Computed values

the indium gallium aluminum phosphide In₃Ga₂Al₂P₇ [R3m, rhombohedral] was studied in PBEsol, where its volume of the conventional unit cell (hexagonal axes, Z = 3) equals 940.5 Å³. the lead titanium zirconium sulfide PbTi₂ZrS₆ [P4/mmm, tetragonal] was studied in PBE, where its unit cell volume (10 atoms) equals 202.7 Å³. the lanthanum nickel indium silicide La₂Ni₄InSi₃ [P4̄m2, tetragonal] was studied in BEEF-vdW, where its volume of the conventional unit cell equals 175.0 Å³ and its number of formula units Z equals 1. AgCo₅Al₆ intermetallic [Cmmm, orthorhombic] was studied in HSE06 (remark: doubtful), where its unit cell volume (Z = 2) equals 301.0 Å³. the niobium tungsten molybdenum silicide NbWMo₂Si₈ [Pmmm, orthorhombic] was studied in optPBE-vdW, where its cell volume V equals 169.5 Å³ and its number of atoms in the cell equals 12. In₃Al₂As₃Sb₂ [R3m, rhombohedral] was studied in PBE, where its unit cell volume (hexagonal axes) equals 893.9 Å³ and its number of formula units Z equals 3. Within r2SCAN, the iron cobalt arsenide FeCoAs [P6̄2m, hexagonal] is found to have a cell volume V of 112.1 Å³ and a number of formula units Z of 3. Within BLYP, the rhodium oxide RhO₂ [I4₁/amd, tetragonal] is found to have a unit cell volume (Z = 4) of 152.0 Å³. the praseodymium erbium silicide Pr₂ErSi₂ [P4/mbm, tetragonal] was studied in r2SCAN, where its volume of the unit cell (Z = 2) equals 257.7 Å³. Within PBEsol, kappa-Co3AlC [Pm-3m] is found to have a unit-cell volume of 50.31 Å³ and a number of formula units Z of 1. the calcium rhodium copper silicide Ca₂Rh₂CuSi₃ [Amm2, orthorhombic] was studied in r2SCAN, where its cell volume (Z = 2) equals 281.6 Å³ and its volume per atom equals 17.60 Å³. Within PBEsol, SrLu2S2H4 [I4/mmm] is found to have a cell volume (18 atoms) of 253.7 Å³.